DFT results

- cubic indium(I) chloride (InCl) (Pm-3m): HSEsol cell volume V 52.74 Å³, number of formula units Z 1
- Cd2HgS3 (P3m1): r2SCAN conventional cell volume (12 atoms) 307.2 Å³
- monoclinic SnC3O8 (C2): PBEsol unit cell volume (24 atoms) 226.5 Å³
- orthorhombic YScGe (Pnma): r2SCAN unit-cell volume 277.9 Å³, number of atoms in the cell 12, volume per atom 23.16 Å³
- monoclinic SnSi4Ge2C (Pm): HSE06 volume of the unit cell (Z = 1) 155.1 Å³, volume per atom 19.38 Å³
- rhombohedral Pd2Nb5Mo2N6 (R3m): r2SCAN+rVV10 cell volume V (hexagonal axes, 45 atoms) 521.5 Å³
- orthorhombic FeUSe3 (Cmcm): r2SCAN cell volume V 439.8 Å³, number of atoms in the cell 20
- W2CAl (R-3m): PBEsol cell volume (hexagonal axes, Z = 3) 157.1 Å³
- hexagonal KGeP (P63mc): r2SCAN+rVV10 cell volume V 148.6 Å³, number of formula units Z 2
- monoclinic Rb3NaAu2Bi2 (Pm): r2SCAN unit cell volume 292.6 Å³, number of atoms in the cell 8
- YCN2F (Cmcm): r2SCAN unit cell volume (Z = 4) 235.0 Å³
- rhombohedral Hf3RhS6 (R-3): r2SCAN cell volume (hexagonal axes, Z = 3) 583.9 Å³